{"formula": "TeO₃", "sg": "R3̄c", "xc": "PET-MAD-S 1.6 (machine-learned potential)", "unit-cell volume (hexagonal axes, 24 atoms) [Å³]": 277.3, "volume per atom [Å³]": 11.55}
{"formula": "RbCuMoS₄", "sg": "I4̄", "xc": "r²SCAN+rVV10", "unit-cell volume (14 atoms) [Å³]": 344.4}